First-principles data

We ran full matrix elements in PBEsol, on HSE06's bands on tetragonal MgGeP2 (I-42d, No. 122) and found that its μ_h from full matrix elements is 310 cm²/Vs.
When BePo (F-43m) is calculated with full matrix elements in PBEsol, on HSE06's bands, the μ_h from full matrix elements is 1300 cm²/Vs.